crystal	symmetry	system	functional	result
Mn<sub>3</sub>TcSb<sub>2</sub>	P-4m2	(0 0 1) surface	RPBE	E<sub>ads</sub>(C) from RPBE 3.40 eV; ΔE<sub>ads</sub>(CO) at the RPBE level -0.74 eV; difference in adsorption energy (C minus CO) calculated with the RPBE functional 4.14 eV
InPt<sub>5</sub>P	P4/mmm	(0 0 1) surface	RPBE	E<sub>ads</sub>(C) from RPBE 1.91 eV; ΔE<sub>ads</sub>(CH<sub>3</sub>) at the RPBE level 0.15 eV; difference in adsorption energy (C minus CH<sub>3</sub>) calculated with the RPBE functional 1.76 eV